DFT results

| Formula | Method | Remark | Vibrational entropy at 300 K [k_B per atom] | Zero-point energy [meV/atom] |
|---|---|---|---|---|
| amorphous Co73Ta17Cu10 | DFT (r2SCAN) | a learned potential made the glass; some cells are partly ordered | 3.84 | 33.8 |
| Hf$_{0.54}$La$_{0.46}$O$_{1.018}$N$_{0.501}$ glass | r2SCAN+rVV10 | a learned potential made the glass | 2.87 | 58.6 |
| glassy Cu$_{72}$Nb$_{28}$ (at.%) | DFT (r2SCAN) | a learned potential made the glass; the alloy has partly unmixed | 4.15 | 30.2 |
| In$_{16}$P$_{12}$Te$_{72}$ glass (at.%) | r2SCAN+rVV10 | a learned potential made the glass | 5.72 | 20.9 |
| (HfO$_{2}$)$_{0.633}$(TiO$_{2}$)$_{0.256}$(La$_{2}$O$_{3}$)$_{0.111}$ glass | r2SCAN+rVV10 | a learned potential made the glass | 2.48 | 66.2 |
| (SiO$_{2}$)$_{0.75}$(Na$_{2}$O)$_{0.206}$(B$_{2}$O$_{3}$)$_{0.044}$ glass | r2SCAN+rVV10 | a learned potential made the glass | 2.04 | 94.2 |
| B$_{60}$H$_{34}$Si$_{6}$ glass (1.976 g/cc) | r2SCAN+rVV10 | a learned potential made the glass | 0.754 | 169 |
| (Al$_{2}$O$_{3}$)$_{0.55}$(B$_{2}$O$_{3}$)$_{0.45}$ glass | r2SCAN+rVV10 | a learned potential made the glass | 1.50 | 109 |
| (SiO$_{2}$)$_{0.958}$(Al$_{2}$O$_{3}$)$_{0.042}$ glass | r2SCAN+rVV10 | a learned potential made the glass; the cells have voids | 1.68 | 104 |
| Ga$_{11}$Ge$_{40}$Se$_{49}$ glass (at.%) | r2SCAN+rVV10 | a learned potential made the glass | 4.71 | 27.0 |
| glassy Co$_{50}$Fe$_{21}$Ti$_{17}$Nb$_{12}$ (at.%) | DFT (r2SCAN) | a learned potential made the glass; some cells are partly ordered | 3.72 | 34.4 |
| (SiO$_{2}$)$_{0.795}$(Y$_{2}$O$_{3}$)$_{0.139}$(P$_{2}$O$_{5}$)$_{0.066}$ glass | r2SCAN+rVV10 | a learned potential made the glass | 1.90 | 96.3 |
| amorphous Hf67Mg33 oxide | r2SCAN+rVV10 | a learned potential made the glass | 2.32 | 68.6 |
| amorphous Ge28Se49S23 | r2SCAN+rVV10 | a learned potential made the glass | 4.45 | 33.2 |
| amorphous Zn28Ga27In23Sn22 oxide | r2SCAN+rVV10 | a learned potential made the glass | 2.55 | 64.7 |
| amorphous Zr72Zn28 oxide | r2SCAN+rVV10 | a learned potential made the glass | 2.38 | 65.6 |
| (SiO$_{2}$)$_{0.883}$(Li$_{2}$O)$_{0.117}$ glass | r2SCAN+rVV10 | a learned potential made the glass | 1.73 | 101 |
| (HfO$_{2}$)$_{0.802}$(Al$_{2}$O$_{3}$)$_{0.108}$(La$_{2}$O$_{3}$)$_{0.09}$ glass | r2SCAN+rVV10 | a learned potential made the glass | 2.43 | 68.6 |
| Ge$_{27}$Si$_{20}$Te$_{53}$ glass (at.%) | r2SCAN+rVV10 | a learned potential made the glass | 4.99 | 28.0 |
| amorphous Ti54Ni46 | DFT (r2SCAN) | a learned potential made the glass; some cells are partly ordered | 3.74 | 34.5 |
| amorphous lanthanum titanium oxide (La0.53Ti0.47O1.735) | r2SCAN+rVV10 | a learned potential made the glass | 2.61 | 62.8 |
| Si$_{0.61}$Ba$_{0.26}$La$_{0.13}$O$_{1.368}$N$_{0.204}$ glass | r2SCAN+rVV10 | a learned potential made the glass | 2.31 | 85.3 |
| (TiO$_{2}$)$_{0.534}$(PbO)$_{0.419}$(Nb$_{2}$O$_{5}$)$_{0.047}$ glass | r2SCAN+rVV10 | a learned potential made the glass | 2.86 | 62.6 |
| glassy Zr$_{73}$Si$_{27}$ (at.%) | DFT (r2SCAN) | a learned potential made the glass | 3.92 | 33.7 |
| Zr$_{50}$N$_{40}$Ir$_{10}$ glass | DFT (r2SCAN) | a learned potential made the glass | 3.05 | 52.4 |
| H$_{48}$Si$_{30}$C$_{17}$N$_{5}$ glass (2.214 g/cc) | r2SCAN+rVV10 | a learned potential made the glass | 0.985 | 170 |
| Hf$_{0.54}$Al$_{0.23}$Sr$_{0.23}$O$_{0.662}$N$_{0.662}$ glass | r2SCAN+rVV10 | a learned potential made the glass | 2.50 | 68.7 |
| amorphous Si79N11C10 at 2.364 g/cm³ | r2SCAN+rVV10 | a learned potential made the glass | 2.07 | 73.1 |
| Ge$_{12}$Sb$_{19}$Te$_{38}$Se$_{31}$ glass (at.%) | r2SCAN+rVV10 | a learned potential made the glass | 5.58 | 21.3 |
| Ga$_{17}$Ge$_{28}$Se$_{55}$ glass (at.%) | r2SCAN+rVV10 | a learned potential made the glass | 4.71 | 27.2 |
| (In$_{2}$O$_{3}$)$_{0.493}$(SiO$_{2}$)$_{0.328}$(GeO$_{2}$)$_{0.179}$ glass | r2SCAN+rVV10 | a learned potential made the glass | 2.42 | 73.3 |
| (La$_{2}$O$_{3}$)$_{0.536}$(Al$_{2}$O$_{3}$)$_{0.282}$(HfO$_{2}$)$_{0.182}$ glass | r2SCAN+rVV10 | a learned potential made the glass | 2.69 | 63.3 |